Calculated properties

Compound	Symmetry	Theory	Result
Zr2PbSiO8	I-4m2	MACE-MPA-0 (machine-learned potential)	unit-cell volume (24 atoms) 310.5 Å³
CaNiGaGe	Cmcm	DFT (r2SCAN)	unit-cell volume 294.2 Å³; number of atoms in the cell 16